| Crystal | Symmetry | measured | Theory | Calculated band gap [eV] |
|---|---|---|---|---|
| rhombohedral BiCuRb2Cs3Sb | R3m, #160 | - | HSE | 1.22 |
| tetragonal Mg3As2 | I-42d, #122 | Mg3As2 (cubic, Ia-3): band gap = 2.6 eV | HSE | 1.99 |